* Au1 Cu1 Hf1 In1 (space group F-43m), (110) surface plane, 9.2 Å film: DFT (r2SCAN) DOS near EF (about ±0.2 eV) 0.440 states/eV per atom
* Ir1 Mo1 Nb1 Ti1 (space group F-43m): HISS DOS near EF (about ±0.2 eV) 0.250 states/eV per atom, mean magnitude of the group velocity on the Fermi surface 2.990 10⁵ m/s
* Cd1 Cu3 S3 Se1 (space group Pmm2): DFT (r2SCAN) DOS near EF (about ±0.2 eV) 0.730 states/eV per atom
* neptunium (Np) (space group P4/nmm), (100) surface plane, 11.4 Å film: WC DOS near EF (about ±0.2 eV) 2.847 states/eV per atom
* Cd2B (space group P-3m1): OFR2 DOS near EF (about ±0.2 eV) 0.324 states/eV per atom
* Ti2Se3Te (space group P3m1), on the lattice of Mo2Se3Te: LAK DOS near EF (about ±0.2 eV) 0.479 states/eV per atom
* Pt1 Rh1 (space group P4/mmm): hybrid DFT (HSE06) DOS near EF (about ±0.2 eV) 1.251 states/eV per atom, mean magnitude of the group velocity on the Fermi surface 4.731 10⁵ m/s
* MnP-type vanadium(II) sulfide, -0.5% biaxial strain in the (001) plane: DFT (r2SCAN) DOS near EF (about ±0.2 eV) 0.854 states/eV per atom, energy relative to the unstrained structure 0.543 meV atom⁻¹, average in-plane stress (tensile positive) -1.396 GPa
* Nb2 Ru1 (space group P-3m1): DFT-PBEsol DOS near EF (about ±0.2 eV) 0.480 states/eV per atom, shear modulus (VRH average) 96.49 GPa, E_Hill 254.7 GPa, elastic tensor component C11 354.9 GPa, elastic tensor component C12 164.9 GPa, elastic tensor component C13 184.6 GPa
* CaZnAl (space group F-43m): HSE12 DOS near EF (about ±0.2 eV) 0.687 states/eV per atom, mean magnitude of the group velocity on the Fermi surface 4.678 10⁵ m/s
* LaYAg2 (space group P4/mmm), (110) surface, 10.3 Å film: hybrid DFT (HSE06) DOS near EF (about ±0.2 eV) 0.672 states/eV per atom
* Au1 Br6 Se2 (space group P-1), at 2 GPa: DFT (LDA) DOS near EF (about ±0.2 eV) 0.311 states/eV per atom
* WC-type NbN (space group P-6m2), +3% shear strain between [11-20] and [1-100]: DFT-PBEsol DOS near EF (about ±0.2 eV) 0.115 states/eV per atom, energy relative to the unstrained structure 5.823 meV atom⁻¹, tangential stress 5.839 GPa
* Ga4 Sc1 Ti2 (space group I4/mmm): AM05 (remark: doubtful: the average over energy may be far from the value at the Fermi level itself, and can even change the other way) DOS near EF (about ±0.2 eV) 0.779 states/eV per atom
* Co2 Mg1 Ta1 (space group P4/mmm): HISS DOS near EF (about ±0.2 eV) 0.363 states/eV per atom, spin polarization ratio near the Fermi energy -14.80 %, largest on-site spin moment 1.719 μB
* Nb2Au (space group C2/m): DFT-PBEsol DOS near EF (about ±0.2 eV) 0.904 states/eV per atom, shear modulus (VRH average) 56.79 GPa, E_Hill 154.7 GPa, Hill-averaged Poisson ratio 0.362, aggregate compressional wave velocity VP 4.637 km/s, transverse elastic wave velocity in the polycrystal 2.159 km/s